Calculated properties

With PET-OMat-S (machine-learned potential), we obtain for austenite (iron) (remark: not the ground state) a cell volume (4 atoms) of 41.33 Å³.
Calculations on La₃MnGaS₇ (space group P6₃) with MACE-MPA-0 (machine-learned potential) (remark: not the ground state) yield a cell volume of 558.4 Å³ and a number of atoms in the cell of 24.